Simulation summary

We ran Meep, on r2SCAN on Zr<sub>4</sub>Al<sub>3</sub>C<sub>6</sub> (P6<sub>3</sub>/mmc, hexagonal) and found that its extinction ratio of the wire-grid polariser at a wavelength of 248 nm is 48.7 dB and its 248 nm transmittance as a wire-grid polarizer is 41 %. When Pd is calculated with Meep, on r2SCAN, the extinction ratio of the wire-grid polariser at a wavelength of 248 nm is 17.9 dB and the 248 nm transmittance as a wire-grid polarizer is 43 %.